Crystal & Symmetry & Functional & Remark & Result \\
\hline
Ag2MgSiS4 & I-42m & r²SCAN & signs depend on the cell's orientation & optical-phonon contribution to the Pockels tensor element r41 1.23 pm/V; optical-phonon contribution to the Pockels tensor element r63 0.35 pm/V \\
Al5O3N3 & Pmm2 & r²SCAN & signs depend on the cell's orientation & optical-phonon contribution to the Pockels tensor element r13 0.81 pm/V; optical-phonon contribution to the Pockels tensor element r23 -0.67 pm/V; optical-phonon contribution to the Pockels tensor element r42 -0.59 pm/V \\
4H-SnS2 & - & r²SCAN and r²SCAN+rVV10 & signs depend on the cell's orientation & optical-phonon contribution to the Pockels tensor element r51 0.08 pm/V; optical-phonon contribution to the Pockels tensor element r33 0.19 pm/V; optical-phonon contribution to the Pockels tensor element r13 0.05 pm/V \\
Cu3VSe4 & No. 215 & r²SCAN & signs depend on the cell's orientation & optical-phonon contribution to the Pockels tensor element r41 -0.24 pm/V \\